Simulation summary

crystal  space group  method  result
MnCoIrSn  F-43m  r2SCAN  ε″ (interband, 3 eV) 15; ε″ (interband, 5 eV) 10
MoNi₂W  Pm, monoclinic  r2SCAN  ε″ (interband, 0.5 eV) 76; ε″ (interband, 0.75 eV) 61; ε″ (interband, 1 eV) 45; ε″ (interband, 1.25 eV) 37; ε″ (interband, 1.5 eV) 33; ε″ (interband, 2 eV) 30
CoNbNi₄  F4̄3m, cubic  r2SCAN  ε″ (interband, 3 eV) 21; ε″ (interband, 5 eV) 8.4
Rh₄Ta₂Zn₃  C2/m, monoclinic  r2SCAN  ε″ (interband, 3 eV) 21; ε″ (interband, 5 eV) 11
AuC₂Nb₄Se  P6̄m2, hexagonal  r2SCAN  ε″ (interband, 3 eV) 16; ε″ (interband, 5 eV) 11
Au₃Ga₆La₂  P6̄2m, hexagonal  r2SCAN  ε″ (interband, 3 eV) 19; ε″ (interband, 5 eV) 7.5
Ni₄Rh₄Zn  I4/mmm, tetragonal  r2SCAN  ε″ (interband, 3 eV) 15; ε″ (interband, 5 eV) 5.9
NdGa6  P4/nbm  r2SCAN  ε″ (interband, 0.5 eV) 28; ε″ (interband, 0.75 eV) 33; ε″ (interband, 1 eV) 40; ε″ (interband, 1.25 eV) 48; ε″ (interband, 1.5 eV) 42; ε″ (interband, 2 eV) 36